Calculations on TiPt3SSe7 (Cm, monoclinic) with PBEsol+DMFT yield a highest long-lived on-site d-electron moment in the paramagnetic (PM) phase of 0.000 Bohr magnetons and a highest instantaneous on-site magnetic moment of the d electrons of 1.469 Bohr magnetons.